Calculated properties

## VIr2Zn (P4/mmm)
OFR2 results
unit cell volume (Z = 1): 54.33 Å³

## Ni3Ge2 (Pmma)
DFT-PBEsol results
unit cell volume: 124.0 Å³
number of formula units Z: 2

## PdNi6Al (P4/mmm)
DFT-PBEsol results
unit cell volume: 89.68 Å³
number of atoms in the cell: 8

## Ca2PF (P-3m1)
PET-MAD-S 1.6 (machine-learned potential) results
unit cell volume (Z = 1): 89.98 Å³

## tristrontium tungstate (Sr3WO6) (Fm-3m)
DFT-r2SCAN results
unit cell volume (40 atoms): 618.4 Å³

## TaNb2MoS8 (Cm)
r²SCAN+rVV10 results
unit cell volume: 460.3 Å³
number of atoms in the cell: 24
volume per atom: 19.18 Å³

## CaNi7O14 (P-3)
r²SCAN+U+rVV10 results
unit cell volume: 254.5 Å³
number of formula units Z: 1

## Sr2Ag2AsPb (P-6m2)
DFT-PBEsol results
unit cell volume (Z = 1): 159.9 Å³